First-principles data

ZnAlGaSe2Te2 (C2) by DFT (PBEsol) → unit-cell volume (Z = 2) 375.4 Å³, volume per atom 26.81 Å³
hexagonal MgB2 by PET-OMAD-S (machine-learned potential) → cell volume 28.44 Å³, number of formula units Z 1